DFT results

When Cs1 F6 Na2 Np1 (R3, no. 146) is calculated with DFT-r2SCAN, the total spin moment per formula unit is 4.0 μB. We ran r2SCAN+rVV10 on Ba3 Cd2 F4 Sb2 (I4/mmm, no. 139) and found that its magnetic moment is 0.00 μB per formula unit. We ran DFT-r2SCAN on O11 V2 W2 (Pbam, no. 55) and found that its total magnetic moment is 0.00 μB/formula unit. When Co3O4 (Fd-3m) is calculated with DFT-r2SCAN, the magnetic moment per formula unit is 0.00 μB. When Al1 Li3 O2 (P-3m1, no. 164) is calculated with DFT-r2SCAN, the total spin moment is 0.00 μB per formula unit. When Ge1 In1 Te3 (P-31m, no. 162) is calculated with DFT-r2SCAN, the net moment is 0.00 μB/formula unit. We ran DFT-r2SCAN on Cu1 F8 Hg2 Sr1 (P-1, no. 2) and found that its total magnetic moment is 1.00 μB per formula unit. We ran DFT-r2SCAN on As1 Ca1 O6 P1 (P-6c2, no. 188) and found that its total spin moment is 0.00 μB per formula unit. When C2 Cr3 Ga1 (P6_3/mmc, no. 194) is calculated with DFT-r2SCAN, the magnetic moment per formula unit is 4.89 μB. We ran DFT-r2SCAN on Co5 In1 (Cmmm, no. 65) and found that its total moment μ_tot is 9.38 μB per formula unit. When O4 Pt1 Zn2 (Imma, no. 74) is calculated with DFT-r2SCAN, the magnetic moment is 0.00 μB per formula unit. When Th2CoGe2 (C2/m) is calculated with DFT-r2SCAN, the total magnetic moment per formula unit is 0.00 μB. When In3 Mo2 S7 (P-6, no. 174) is calculated with optB86b-vdW, the net moment per formula unit is 0.00 μB. We ran rev-vdW-DF2 on Ge1 Pb1 S2 (Pmc2_1, no. 26) and found that its magnetic moment is 0.00 μB per formula unit. We ran DFT-r2SCAN on Fe1 Mn3 Ta4 (Pmmm, no. 47) and found that its magnetic moment per formula unit is 0.83 μB. When KEuPSe4 (P21/m) is calculated with r2SCAN+D4, the total spin moment is 7.0 μB per formula unit. We ran r2SCAN+SOC on Al1 In2 O6 Ti1 (R3, no. 146) (remark: another spin order may be lower) and found that its net magnetic moment is 0.91 μB per formula unit. We ran DFT-r2SCAN on Mn1 P3 Rh4 Y2 (P-4m2, no. 115) and found that its magnetic moment is 0.00 μB/formula unit. We ran rev-vdW-DF2 on As1 Ga1 Te1 (P2_1, no. 4) and found that its total spin moment per formula unit is 0.00 μB. We ran DFT-r2SCAN on Ge1 Nd5 Sb3 (P6_3/mcm, no. 193) (remark: 4f moments left out) and found that its magnetic moment per formula unit is 1.92 μB. We ran DFT-r2SCAN on Ag1 Ga1 Se4 Zn2 (I-4, no. 82) and found that its total spin moment per formula unit is 0.00 μB. We ran SOGGA11 on Cr1 N3 V1 Zr1 (P3m1, no. 156) (remark: another spin order may be lower) and found that its total magnetic moment is 2.25 μB/formula unit. When DyBi2O4Br (P4/mmm) is calculated with DFT-PBE (remark: 4f moments left out), the magnetic moment is 0.00 μB per formula unit. When As1 Na4 Sc1 (I4/mmm, no. 139) is calculated with DFT-r2SCAN, the total spin moment is 0.00 μB/formula unit.